| formula | symmetry | method | remark | result |
|---|---|---|---|---|
| WPbS2Se2 | P3m1 | r2SCAN+rVV10 | - | volume of the conventional unit cell (Z = 1) 136.4 Å³; volume per atom 22.73 Å³ |
| Th2Pt2Au | P4/mbm, tetragonal | DFT (r2SCAN) | - | volume of the conventional unit cell (Z = 2) 232.7 Å³ |
| Ta2SnO6 | C2/c | DFT (r2SCAN) | - | volume of the conventional unit cell (36 atoms) 467.0 Å³ |
| tetragonal cesium superoxide | I4/mmm, tetragonal | SevenNet-0 (machine-learned potential) | - | volume of the conventional unit cell (6 atoms) 146.3 Å³ |
| HgZnSe2 | P3m1, trigonal | Stillinger-Weber (force field) | - | volume of the conventional unit cell 505.7 Å³; number of formula units Z 5 |
| RhPdBi4 | P4/mmm, tetragonal | DFT-PBEsol | - | volume of the conventional unit cell 149.6 Å³; number of formula units Z 1 |
| TaAl5 | R-3c, rhombohedral | EAM (force field) | doubtful: it relaxed to a cell whose proportions differ from the given one's by over 8% | volume of the conventional unit cell (hexagonal axes, 36 atoms) 604.7 Å³; volume per atom 16.80 Å³ |
| Tl3Ag5Te4 | Pm | DFT-PBE | - | volume of the conventional unit cell 350.4 Å³; number of formula units Z 1; volume per atom 29.20 Å³ |
| Al2TaNbO8 | Cm, monoclinic | DFT-PBEsol | - | volume of the conventional unit cell 282.6 Å³; number of formula units Z 2; volume per atom 11.77 Å³ |
| ThNb2Si2C | P4/mmm | DFT (r2SCAN) | - | volume of the conventional unit cell (Z = 1) 103.6 Å³ |
| Ag2CdSiS3Te | Cm, monoclinic | DFT-PBEsol | - | volume of the conventional unit cell (Z = 2) 374.0 Å³ |
| MnAu | Pm-3m, cubic | PET-OMat-S (machine-learned potential) | not the ground state | volume of the conventional unit cell (2 atoms) 33.13 Å³; volume per atom 16.57 Å³ |
| NaW3Se9 | P1, triclinic | r2SCAN+rVV10 | - | volume of the conventional unit cell 310.8 Å³; number of formula units Z 1; volume per atom 23.91 Å³ |
| Ta4NbMo3C4 | Pm, monoclinic | MACE-MPA-0 (machine-learned potential) | - | volume of the conventional unit cell (12 atoms) 159.9 Å³ |
| K3CdGa8 | I-4m2, tetragonal | DFT (r2SCAN) | - | volume of the conventional unit cell (Z = 2) 596.6 Å³ |
| Sc3MoO6 | R-3, rhombohedral | r2SCAN+U | - | volume of the conventional unit cell (hexagonal axes, 60 atoms) 723.6 Å³ |
| Hg3S2Se | Cm, monoclinic | PET-MAD-S 1.6 (machine-learned potential) | - | volume of the conventional unit cell (24 atoms) 655.6 Å³ |
| MgNiO2(OH)2 | P21/c, monoclinic | r2SCAN+rVV10 | - | volume of the conventional unit cell (16 atoms) 118.7 Å³; volume per atom 7.420 Å³ |
| C11H11FN2O | P21, monoclinic | r2SCAN+rVV10 | - | volume of the conventional unit cell 460.7 Å³; number of formula units Z 2 |
| BiSeI (bismuth selenoiodide) | P21/m, monoclinic | PET-OMat-S+D3(BJ) (machine-learned potential) | - | volume of the conventional unit cell 207.4 Å³; number of formula units Z 2 |
| ErCo2B2 | C2/c, monoclinic | DFT-PBE | - | volume of the conventional unit cell (Z = 4) 233.4 Å³ |
| K2MoSe4 | P21/m, monoclinic | r2SCAN+rVV10 | - | volume of the conventional unit cell (Z = 2) 428.7 Å³ |
| PrNbO4 (praseodymium niobate) | C2/c, monoclinic | hybrid DFT (HSE06) | - | volume of the conventional unit cell 327.4 Å³; number of formula units Z 4 |
| MgCd2Se2S | Cmc21 | DFT (r2SCAN) | - | volume of the conventional unit cell 640.6 Å³; number of formula units Z 4 |
| Ba4Sb3AsO14 | C2/m, monoclinic | DFT (r2SCAN) | - | volume of the conventional unit cell 632.2 Å³; number of formula units Z 2 |
| Nb4W3Mo2 | P-3m1, trigonal | DFT (LDA) | - | volume of the conventional unit cell 143.4 Å³; number of atoms in the cell 9 |
| Mg2NiAg | Fm-3m, cubic | DFT (r2SCAN) | - | volume of the conventional unit cell (16 atoms) 252.9 Å³ |
| NpRu2Ge2 | I4/mmm, tetragonal | DFT (r2SCAN) | - | volume of the conventional unit cell 179.1 Å³; number of formula units Z 2; volume per atom 17.91 Å³ |
| VSe2 (vanadium diselenide) | P-3m1, trigonal | PBE+D3(BJ) | not the ground state | volume of the conventional unit cell 56.37 Å³; number of formula units Z 1 |
| MnFe4Ni11 | Cm, monoclinic | MEAM (force field) | - | volume of the conventional unit cell 362.5 Å³; number of formula units Z 2; volume per atom 11.33 Å³ |
| antiperovskite La3AlC | - | DFT-PBEsol | - | volume of the conventional unit cell 135.1 Å³; number of atoms in the cell 5 |
| MnFe2Zn3 | Cmmm, orthorhombic | PET-OMat-S (machine-learned potential) | - | volume of the conventional unit cell 155.2 Å³; number of formula units Z 2; volume per atom 12.94 Å³ |